DFT results

| formula | symmetry | method | result |
|---|---|---|---|
| BaZnO2 | #63 | HSE | volume of the conventional unit cell 249.0 Å³; number of atoms in the cell 16 |
| Rh2WO6 | #136 | GGA-PBEsol | volume of the conventional unit cell (18 atoms) 191.3 Å³ |
| TlAlH4 | #140 | GGA-PBE | volume of the conventional unit cell (Z = 4) 293.4 Å³ |
| IrSb2 | #14 | r²SCAN | volume of the conventional unit cell (Z = 4) 268.4 Å³; volume per atom 22.37 Å³ |
| chalcopyrite AgInTe2 | - | r²SCAN | volume of the conventional unit cell 545.6 Å³; number of formula units Z 4; volume per atom 34.10 Å³ |
| Y2Mo2O7 | #227 | PET-OMat-S (machine-learned potential) | volume of the conventional unit cell 1121 Å³; number of formula units Z 8; volume per atom 12.74 Å³ |
| Si2Se | Cmcm | r2SCAN+D4 | volume of the conventional unit cell (Z = 4) 275.4 Å³ |
| MnRh2Ga | Fm-3m | GGA-PBEsol | volume of the conventional unit cell (16 atoms) 212.6 Å³; volume per atom 13.29 Å³ |
| PbSrRu2O6 | #225 | MACE-MPA-0 (machine-learned potential) | volume of the conventional unit cell (40 atoms) 511.4 Å³ |
| SiO2 | I-42d | r²SCAN | volume of the conventional unit cell 178.9 Å³; number of formula units Z 4 |
| LaAgAu3 | #44 | PET-OMat-S (machine-learned potential) | volume of the conventional unit cell 221.9 Å³; number of formula units Z 2 |
| ScMg7 | #139 | r²SCAN | volume of the conventional unit cell (Z = 2) 363.8 Å³ |
| CdO | #225 | DFT-LDA | volume of the conventional unit cell (8 atoms) 100.3 Å³ |
| TiSn | #187 | GGA-PBE | volume of the conventional unit cell (Z = 1) 58.53 Å³ |
| Pb3Sn5 | #21 | DFT-LDA | volume of the conventional unit cell 435.8 Å³; number of formula units Z 2 |
| Cd2HgSe3 | #156 | Stillinger-Weber (force field) | volume of the conventional unit cell (Z = 1) 167.0 Å³ |